Calculated properties

The lanthanum self-interstitial in LaCuS2 in P2_1/c was studied in r2SCAN with HSE06 band edges, where its (3+/2+) charge transition level above the VBM equals 1.42 eV, its (3+/2+) charge transition level below the CBM equals 0.77 eV, its acceptor ionization energy (0/1−) equals 2.04 eV and its (0/1−) charge transition level below the CBM equals 0.15 eV. Within r2SCAN with HSE06 band edges, indium at the cadmium position in Mg2CdZnO4 in I-42m (remark: further charges may be stable) is found to have a (1+/0) charge transition level above the VBM of 2.92 eV and a donor ionization energy (1+/0) of 0.07 eV. Within r2SCAN meta-GGA, F on O's site next to interstitial H in HfZrO4 in Pc (an ordered alloy) is found to have a (2+/0) charge transition level above the VBM of 2.99 eV and a (0/2−) charge transition level above the VBM of 4.25 eV. Within HSE06 hybrid DFT, thallium at the gallium position in glassy In0.1429Ga0.1429Zn0.1429O0.5714 (mean over sites) (remark: this method failed its lab check; a learned potential made the glass; often metastable) is found to have an acceptor ionization energy (0/1−) of 3.02 eV, a (0/1−) charge transition level below the CBM of -0.30 eV, a (1−/2−) charge transition level above the VBM of 2.28 eV, a (1−/2−) charge transition level below the CBM of 0.45 eV, a (0/2−) charge transition level above the VBM of 2.68 eV and a (0/2−) charge transition level below the CBM of 0.01 eV. Sulfur on the cadmium site in CdS in P6_3mc (site 2b at 1/3 2/3 0.25) was studied in r2SCAN+rVV10 with HSE06 band edges, where its (1−/2−) charge transition level above the VBM equals 1.91 eV and its (1−/2−) charge transition level below the CBM equals 0.27 eV. The oxygen self-interstitial in ScInO3 in R-3 was studied in r2SCAN with HSE06 band edges, where its (2+/1+) charge transition level above the VBM equals 0.45 eV, its (2+/1+) charge transition level below the CBM equals 4.42 eV, its (1+/0) charge transition level above the VBM equals 0.94 eV, its donor ionization energy (1+/0) equals 3.93 eV, its (0/2−) charge transition level above the VBM equals 3.03 eV and its (0/2−) charge transition level below the CBM equals 1.84 eV. Niobium at the zirconium position in glassy Zr0.1667Si0.1667O0.6667 (mean over sites) was studied in HSE06 hybrid DFT (remark: this method failed its lab check; a learned potential made the glass), where its (1+/0) charge transition level above the VBM equals 3.68 eV, its donor ionization energy (1+/0) equals 1.88 eV, its acceptor ionization energy (0/1−) equals 4.63 eV and its (0/1−) charge transition level below the CBM equals 0.94 eV. Within r2SCAN with HSE06 band edges, an interstitial hydrogen atom in Ti2RhIrAs2 in Pm is found to have a (1+/1−) charge transition level above the VBM of 1.08 eV and a (1+/1−) charge transition level below the CBM of 0.65 eV. Within r2SCAN with HSE06 band edges, an interstitial hydrogen atom in chalcopyrite BeSnAs2 is found to have a (1+/1−) charge transition level above the VBM of 0.83 eV and a (1+/1−) charge transition level below the CBM of 0.50 eV. Within HSE06 hybrid DFT, the lithium self-interstitial in Li4SrP2 in R-3m is found to have a (1+/0) charge transition level above the VBM of 1.62 eV and a donor ionization energy (1+/0) of 0.03 eV. O on Bi's site in BaMg2Bi2 in P-3m1 was studied in HSE06 hybrid DFT, where its (1+/0) charge transition level above the VBM equals 0.57 eV, its donor ionization energy (1+/0) equals 0.56 eV, its acceptor ionization energy (0/1−) equals 0.87 eV and its (0/1−) charge transition level below the CBM equals 0.25 eV. Within r2SCAN with HSE06 band edges, N on O's site in LiNbO3-type ZnSnO3 in R3c is found to have an acceptor ionization energy (0/1−) of 2.30 eV and a (0/1−) charge transition level below the CBM of 0.85 eV. Within r2SCAN with HSE06 band edges, Zn vacancy in Zn2VN3 in Cmc21 (remark: further charges may be stable) is found to have a (4+/3+) charge transition level above the VBM of 0.70 eV, a (4+/3+) charge transition level below the CBM of 1.65 eV, a (3+/2−) charge transition level above the VBM of 0.76 eV and a (3+/2−) charge transition level below the CBM of 1.58 eV. Within HSE06 hybrid DFT, nitrogen at the tellurium position in CaYCuTeSe2 in Cmcm is found to have an acceptor ionization energy (0/1−) of 0.16 eV and a (0/1−) charge transition level below the CBM of 1.31 eV. Within HSE06 hybrid DFT, a nitrogen–sulfur defect pair (N_O–S_O) in monoclinic Ga2O3 (remark: N_O–S_O(+5) may not be converged; the host may rearrange around N_O–S_O(+5)) is found to have a (5+/3+) charge transition level above the VBM of 0.97 eV and a (5+/3+) charge transition level below the CBM of 3.21 eV. A scandium–vacancy defect pair (Sc_Si–V_Si) in 4H-SiC was studied in r2SCAN meta-GGA (remark: Sc_Si–v_Si(-3) can rearrange into a lower defect; Sc_Si–v_Si(-4) may not be converged; Sc_Si–v_Si can rearrange into a lower defect), where its (3−/4−) charge transition level above the VBM equals 2.63 eV. Within r2SCAN with HSE06 band edges, sulfur at the oxygen position in baddeleyite-type TiO2 in P2_1/c (site 4e at 0.05 0.74 0.54) (remark: further charges may be stable) is found to have a (4+/0) charge transition level above the VBM of 2.09 eV and a (4+/0) charge transition level below the CBM of 1.75 eV. Interstitial Ta in Ta2Ni3S8 in Pbam was studied in r2SCAN with HSE06 band edges (remark: further charges may be stable), where its (2+/1+) charge transition level above the VBM equals 0.75 eV and its (2+/1+) charge transition level below the CBM equals 0.33 eV. Within HSE06 hybrid DFT, germanium at the boron position in KBH4 in P4_2/nmc (remark: further charges may be stable) is found to have a (1+/1−) charge transition level above the VBM of 5.23 eV and a (1+/1−) charge transition level below the CBM of 2.17 eV. Within r2SCAN with HSE06 band edges, carbon at the oxygen position in BaSb2O6 in P-31m (remark: further charges may be stable) is found to have a (2+/0) charge transition level above the VBM of 3.04 eV and a (2+/0) charge transition level below the CBM of 1.78 eV. Within DD-RSH-CAM, interstitial H in MgCd3O4 in Pmmm is found to have a (1+/0) charge transition level above the VBM of 2.08 eV and a donor ionization energy (1+/0) of 0.00 eV. Within DD-RSH-CAM, magnesium at the indium position in BiInS3 in Pnma is found to have a (1+/1−) charge transition level above the VBM of 0.74 eV and a (1+/1−) charge transition level below the CBM of 1.55 eV. Mercury on the silver site in Ag2HgGeS4 in I-42m was studied in r2SCAN with HSE06 band edges, where its (1+/0) charge transition level above the VBM equals 1.22 eV and its donor ionization energy (1+/0) equals 0.01 eV. Chlorine at the oxygen position in hexagonal BaAl2O4 in P6_3 (site 6c at 0.18 0.68 0.74) was studied in DD-RSH-CAM, where its (1+/1−) charge transition level above the VBM equals 6.34 eV and its (1+/1−) charge transition level below the CBM equals 1.70 eV. Within HSE06 hybrid DFT, a niobium-site vacancy in BaNb2O6 in Pbam is found to have a (3+/2+) charge transition level above the VBM of 0.96 eV, a (3+/2+) charge transition level below the CBM of 3.12 eV, a (0/2−) charge transition level above the VBM of 2.00 eV, a (0/2−) charge transition level below the CBM of 2.08 eV, a (2−/5−) charge transition level above the VBM of 2.00 eV and a (2−/5−) charge transition level below the CBM of 2.08 eV. Within HSE06 hybrid DFT, terbium at the magnesium position in MgMoN2 in P6_3/mmc (remark: further charges may be stable; 4f levels left out) is found to have a (1+/0) charge transition level above the VBM of 1.20 eV and a donor ionization energy (1+/0) of 0.04 eV. The beryllium self-interstitial in antifluorite Be2C was studied in HSE06 hybrid DFT (remark: further charges may be stable), where its (2+/1+) charge transition level above the VBM equals 1.84 eV, its (2+/1+) charge transition level below the CBM equals 0.08 eV, its (1+/0) charge transition level above the VBM equals 1.89 eV and its donor ionization energy (1+/0) equals 0.02 eV. Tin at the indium position in In3GaP4 in P-43m was studied in HSE06 hybrid DFT, where its (1+/0) charge transition level above the VBM equals 1.57 eV and its donor ionization energy (1+/0) equals 0.00 eV. Sn on Ga's site in zinc-blende GaN in F-43m was studied in DD-RSH-CAM (remark: further charges may be stable), where its (1+/0) charge transition level above the VBM equals 3.40 eV and its donor ionization energy (1+/0) equals 0.03 eV. Within HSE06 hybrid DFT, O on C's site next to a vacancy of C in C in Fd-3m is found to have a (1−/2−) charge transition level above the VBM of 4.89 eV and a (1−/2−) charge transition level below the CBM of 0.42 eV. An yttrium-site vacancy in cubic Y2O3 in Ia-3 was studied in r2SCAN meta-GGA (remark: the host may rearrange around v_Y(+1)), where its (1+/0) charge transition level above the VBM equals 0.30 eV. Aluminum at the germanium position in Cu2ZnGeTe4 in I-4 was studied in HSE06 hybrid DFT, where its acceptor ionization energy (0/1−) equals 0.02 eV and its (0/1−) charge transition level below the CBM equals 0.53 eV.